Calculated properties

monoclinic Al2 Si4 Sr3 in C2/m by DFT-r2SCAN → ΔE_f -0.44 eV/atom
TmAc3P2N6 in P-3m1 by DFT-r2SCAN → ΔE_f -1.47 eV/atom
monoclinic F2 Nb1 O2 Tl1 in Pc by r2SCAN+rVV10 → ΔE_f -2.74 eV/atom
tetragonal Cd4 Hg1 Se1 Te4 in I-4 by PBEsol+D3(BJ) (remark: doubtful: it includes the strain energy of another functional's geometry) → ΔE_f -0.25 eV/atom
orthorhombic Ga1 Gd1 Rh2 Y1 in Imm2 by DFT-r2SCAN → ΔE_f -0.89 eV/atom
rhombohedral C6 Ca1 in R-3m by DFT-r2SCAN → ΔE_f -0.07 eV/atom
rhombohedral Co1 H6 Lu1 in R-3m by BLYP → ΔE_f -0.34 eV/atom
full-Heusler Ru2TiSn by rev-vdW-DF2 → ΔE_f -0.56 eV/atom
rhombohedral Ag1 B1 Zr1 in R3m by DFT-r2SCAN → ΔE_f -0.49 eV/atom
orthorhombic C3 La3 Mo1 in Cmcm by DFT-r2SCAN → ΔE_f -0.25 eV/atom
trigonal Cs1 I6 Mg1 Y1 in P312 by r2SCAN+rVV10 → ΔE_f -1.50 eV/atom
α-As2Te3 by AM05 → ΔE_f -0.02 eV/atom; vs lab value: formation enthalpy = -37.7 kJ/mol (monoclinic, 298.15 K)